Computed values

monoclinic COS₂Sc₄ (P2/m, no. 10) by r2SCAN → states at the Fermi level 0.35 per eV per atom
Sr2AsH (P21/c) by r2SCAN+rVV10 → energy above hull 16 meV/atom, cohesive energy 3.44 eV/atom, density 4.05 g/cm³
monoclinic GePdS₂Se (C2/m, no. 12), biaxial ε_∥ = +0.75%, (010) plane by rev-vdW-DF2 → electron effective mass 0.37 electron masses
tetragonal Ba₅BiPd₂ (I4/mcm, no. 140) by r2SCAN → magnetisation 0.014 T, spin polarisation at Fermi level 5 %
monoclinic RuSSn (P2₁/c, no. 14) by r2SCAN → nearest neighbours (Ru–S) 2.29 Å, nearest neighbours (Sn–S) 2.70 Å
LaCoNiP2 (I-4m2) by r2SCAN with spin–orbit coupling → orbital moments (spins along c, Co) 0.045 μB, orbital moments (spins along c, Ni) 0.021 μB, orbital moments (spins along a, Co) 0.038 μB, orbital moments (spins along a, Ni) 0.010 μB
rhombohedral BTO, titanium-site tantalum, in the growth regime where the defect forms most readily by r2SCAN with HSE06 band edges (remark: further charges may be stable) → formation energy with Fermi level in mid gap -1.37 eV
55SiO₂·37CaO·8TiO₂ glass by r2SCAN (remark: a learned potential made the glass) → static dielectric constant 8.455
triclinic Cl₆IrPb (P1̄, no. 2) by r2SCAN+rVV10 → largest spin moment within a sphere 0.48 μB, best other order less best altermagnet -11 meV per magnetic atom
Au2NbGa (P4/mmm) by r2SCAN → nearest neighbours (Au–Ga) 2.82 Å, nearest neighbours (Au–Nb) 2.89 Å
Cs3NaPb4 (Cmcm), at 300 K by r2SCAN → frequency below which heat is carried (50%) 14 cm-1, frequency below which heat is carried (90%) 44 cm-1
rhombohedral Ba₃O₁₂SrW₂Zn₂ (R3m, no. 160), electron transport by r2SCAN with spin–orbit coupling → Seebeck coefficient at 300 K (doping 1e+18 per cm³) -674 μV/K, Seebeck coefficient at 300 K (doping 1e+19 per cm³) -476 μV/K, Seebeck coefficient at 300 K (doping 1e+20 per cm³) -281 μV/K, Seebeck coefficient at 300 K (doping 1e+21 per cm³) -108 μV/K
hexagonal B₁₄Rh₆Sc₄Y₃Zr₃ (P6/mmm, no. 191) by r2SCAN → formation energy -0.89 eV per atom
orthorhombic GeNTi₃ (Cmcm, no. 63) by r2SCAN → electrons per atom (filled shells, N 2p) 4.1, band centre from the Fermi level (filled shells, N 2p) -5.32 eV
tetragonal AsLaO (I4₁/amd, no. 141) by r2SCAN → calculated band gap 0.00 eV
monoclinic PS₂Sb₃Se₄ (Cm, no. 8) by rVV10 (remark: doubtful: the cell and its end members may not have kept one structure) → energy of mixing from P2SSe2 and Sb2SSe2 in the C2/m structure 22.90 meV/atom